Simulation summary

We ran DFT (LDA) on CdSiPBi (space group I2$_{1}$2$_{1}$2$_{1}$) and found that its unit cell volume is 412.0 Å³ and its number of atoms in the cell is 16.
We ran MACE-MPA-0 (machine-learned potential) on CdZnSe$_{2}$ (space group R3m) and found that its unit cell volume (hexagonal axes) is 644.4 Å³, its number of formula units Z is 6 and its volume per atom is 26.85 Å³.